Computed values

[HSE] CsZnScF6 (space group Imma): computed E_g (direct) = 7.29 eV, computed band gap with SOC = 7.23 eV
[r²SCAN+rVV10] Bi₄Ca₄Sr₃ (space group Immm, #71): volume per atom = 35.6 Å³ per atom
[r²SCAN] ZrCaTeO₆ (space group P3̄1c, #163): compression modulus = 104 GPa
[MACE-MPA-0 (machine-learned potential)] Al₂PAs (space group P4̄m2, #115), neutral As monovacancy (V_As), 32-atom cell, from the pure elements: defect formation enthalpy ΔH_f = 3.29 eV
[TM] PNO (space group P32): computed bandgap = 5.65 eV
[r²SCAN and r²SCAN+rVV10] W₃Te₄Se₂ (space group P6̄m2, #187): electronic dielectric constant = 13.1, ionic part of the relative permittivity = 0.50, optical refractive index = 3.61, linear birefringence = 1.539, sub-bandgap reflectance = 0.321, high-frequency polarizability α_∞ = 42.4 Å³ per formula unit
[PBEsol+DMFT at 600 K with a fixed double counting, paramagnetic] Sn₄Ni₄Fe (space group P6₃/mmc, #194), double counting: fixed, bands: pbesol, kelvin: 600: paramagnetic DMFT band gap = 0.0 eV, m*/m_DFT from DMFT = 1.46, γ per formula unit (DMFT) = 14.4 mJ/(mol K²), largest persistent on-site moment along one axis in the paramagnetic DMFT solution = 0.53 μ_B, maximum root-mean-square z component of the instantaneous local moment in DMFT = 1.85 μ_B
[r²SCAN+rVV10] IrY₄TeSe₂ (space group P2/m, #10): tellurium electric field gradient (V_zz) = 4.41 ×10²¹ V/m², η of the EFG at Te = 0.63
[r²SCAN+rVV10] C₁₆H₁₂BF₄FeNO₂ (space group P1̄, #2): mean Bader basin volume V_Bader of F = 16.2 Å^3
[r²SCAN+rVV10 with HSE06 band edges] F-43m GaAs(110) on Fm-3m KBr(110): valence band step from KBr to GaAs = 2.54 eV, conduction band step from KBr to GaAs = -1.67 eV
[r²SCAN] ZnIr2S4 (space group Fd-3m), (100) surface, ending in half a plane of Zn over 2 S, from the bulk band edges: surface ionization energy = 5.31 eV
[DFT-LDA] TaCoSi (space group P42/mmc) (remark: doubtful: it includes the strain energy of another functional's geometry): energy difference ΔE with respect to the F4̄3m ordered configuration = 418.8 meV/atom
[r²SCAN] Sn₂LiNa (space group R3̄m, #166), (0001)-oriented surface: surface energy = 0.29 J/m2
[r²SCAN] TaN (space group I41md): compression modulus = 359 GPa; vs measured: TaN (phase not stated): bulk modulus 288 GPa
[DFT-LDA] AlCuRh₂ (space group Fm3̄m, #225): softest optical mode frequency at q = 0 (negative if unstable) = 186.3 cm⁻¹
[r²SCAN+U] CoNa₂GeO₄ (space group Pc, #7): elastic tensor component C11 = 104 GPa, elastic tensor component C12 = 42.6 GPa, elastic tensor component C13 = 66.4 GPa, elastic tensor component C22 = 109 GPa, elastic tensor component C23 = 80.4 GPa, elastic tensor component C33 = 121 GPa